Simulation summary

Li2MoO4 (lithium molybdate) (C2/c) | r2SCAN | volume of the unit cell (Z = 4) 395.6 Å³ | volume per atom 14.13 Å³
Sm2O2(O2) (P-3m1) | r2SCAN | volume of the unit cell 88.08 Å³ | number of atoms in the cell 6
ReO3-type scandium fluoride | LAK | volume of the unit cell 66.00 Å³ | number of formula units Z 1 | volume per atom 16.50 Å³
Na2MgSn (P6_3/mmc) | PBE | volume of the unit cell 226.9 Å³ | number of atoms in the cell 8 | volume per atom 28.36 Å³
AlCl3 (aluminium chloride) (Cmcm) | r2SCAN | volume of the unit cell (48 atoms) 1147 Å³ | volume per atom 23.90 Å³
Sb8Te9 (R-3m) | LDA | volume of the unit cell (hexagonal axes) 1591 Å³ | number of formula units Z 3
PbZrO3 (PZO) (Amm2) | CHGNet 0.3.0+D3(BJ) (machine-learned potential) | volume of the unit cell (Z = 2) 149.7 Å³
NaMnAs (P4/nmm) | r2SCAN | volume of the unit cell (Z = 2) 123.0 Å³
Cu4Zn3Al (I4/mmm) | PBEsol | volume of the unit cell (16 atoms) 198.7 Å³
AgYZn4 (P6/mmm) | MS2 | volume of the unit cell 103.1 Å³ | number of atoms in the cell 6 | volume per atom 17.18 Å³
Rb2AgRhCl6 (Fm-3m) | r2SCAN | volume of the unit cell (40 atoms) 1012 Å³ | volume per atom 25.30 Å³
Sr8Cu3In4N5 (Immm) | r²SCAN+rVV10 | volume of the unit cell 882.8 Å³ | number of atoms in the cell 40
Au3AsSe3 (R3c) | PBEsol | volume of the unit cell (hexagonal axes) 932.7 Å³ | number of atoms in the cell 42
Ba2IrGa (R3m) | r2SCAN | volume of the unit cell (hexagonal axes, 12 atoms) 451.0 Å³
La3YBi4 (Cmmm) | r2SCAN | volume of the unit cell (Z = 2) 569.9 Å³ | volume per atom 35.62 Å³
InS (indium monosulfide) (Fm-3m) | PBE | volume of the unit cell 184.1 Å³ | number of atoms in the cell 8